Calculated properties

Calculations on Zr3S [Cmcm, #63] with r2SCAN meta-GGA yield an E_hull of 28 meV per atom, an E_coh per atom of 5.92 eV/atom, a N(EF) of 0.50 per eV per atom, an unrenormalised electronic heat capacity coefficient of 4.68 mJ/(mol K²) and a density ρ of 6.49 g/cc.